Calculated properties

DFT-PBEsol predicts that rhombohedral Sn₅S₂Se₂Te in R3m has an energy of formation of -0.42 eV/atom. r2SCAN+rVV10 predicts that monoclinic K₃Bi₂NpTe₆ in C2/m has an electrons per atom (filled shells, K 3p) of 6.0, a band centre from the valence band top (filled shells, K 3p) of -14.12 eV, an electrons per atom (filled shells, Bi 6s) of 2.0, a band centre from the valence band top (filled shells, Bi 6s) of -10.73 eV, an electrons per atom (filled shells, Bi 6p) of 2.5 and an electrons per atom (filled shells, Np 6d) of 1.9. HSE06+SOC predicts that n-type carriers in trigonal YF₃ in P-3c1 (remark: The electrons are so heavy that they may hop rather than move in bands, which the calculation assumes) has a Seebeck coefficient at 300 K (doping 1e+18 per cm³) of -793 μV/K, a Seebeck coefficient at 300 K (doping 1e+19 per cm³) of -595 μV/K, a Seebeck coefficient at 300 K (doping 1e+20 per cm³) of -396 μV/K and a Seebeck coefficient at 300 K (doping 1e+21 per cm³) of -197 μV/K. PET-OMat-S (machine-learned potential) predicts that rhombohedral Fe₃Ni₅ in R-3m (at 5 GPa) has a volume of 10.3 Å³/atom. DFT-r2SCAN gives spinel CuIn₅S₈ a bulk modulus of 76 GPa. DFT-r2SCAN gives tetragonal YZr₂N₃ in I4/mmm a resistivity at 300 K (a) of 21 μΩ cm and a resistivity at 300 K (c) of 26 μΩ cm. r2SCAN+D3(BJ)-ATM gives a freestanding sheet of monoclinic HfPtSe₂Te₂ in Cm (number of layers: 3) (remark: doubtful) a surface electron affinity of 4.97 eV. r2SCAN with HSE06 band edges predicts that an O-site vacancy in monoclinic Ba₂LaBiO₆ in C2/m (4i, frac. coords. 0.27 0 0.19, growth conditions minimizing the defect's E_form) (remark: further charges may be stable) has a formation energy with Fermi level in mid gap of 0.48 eV. DFT-r2SCAN gives orthorhombic Ga₅Bi in Cmmm a width of hyperbolic range of 0.00 eV and a mean interband ε2 from 800 to 2500 nm of 76. r2SCAN with HSE06 band edges gives Se at the P position in monoclinic Ag₃P₁₁ in Cm (at (0.81, 0, 0.04), Wyckoff 2a) a unpaired electrons (charge +1) of 0.00, a unpaired electrons (charge 0) of 1 and a unpaired electrons (charge -1) of 0.00. AM05 predicts that tetragonal Ga₂Se₅ in I4/m has a mean electron mass of 0.21 m_e. rev-vdW-DF2+U gives orthorhombic ZnCd₄SSe₄ in Imm2 (+1.5% [100]/[010] shear strain) a calculated band gap of 0.54 eV. r2SCAN+rVV10 predicts that orthorhombic CH₆ClN₂NaO₂ in Pmn2₁ has an electrons per atom (filled shells, C 2p) of 1.6, a band centre from the valence band top (filled shells, C 2p) of -5.69 eV, an electrons per atom (filled shells, O 2p) of 4.9, a band centre from the valence band top (filled shells, O 2p) of -2.94 eV, an electrons per atom (filled shells, N 2p) of 4.2 and a band centre from the valence band top (filled shells, N 2p) of -4.64 eV. DFT-PBEsol predicts that rhombohedral CsLaTe₂ in R3m has a shear modulus (Hill average) of 13.19 GPa, a Young's modulus (Hill average) of 33.84 GPa, an elastic constant C11 of 41.86 GPa, an elastic constant C12 of 17.56 GPa and an elastic constant C13 of 17.06 GPa. PBEsol+U predicts that tetragonal HfNbO₄ in I4₁md (remark: without LO-TO splitting) has a top optical phonon of 786 cm-1. DFT-r2SCAN predicts that tetragonal Ba₄ZnIn₂ in I4/mmm has an electrons per atom (filled shells, Ba 5p) of 6.0, a band centre from the Fermi level (filled shells, Ba 5p) of -14.20 eV, an electrons per atom (filled shells, Zn 3d) of 10, a band centre from the Fermi level (filled shells, Zn 3d) of -7.18 eV, an electrons per atom (filled shells, In 5s) of 1.7 and a band centre from the Fermi level (filled shells, In 5s) of -4.93 eV.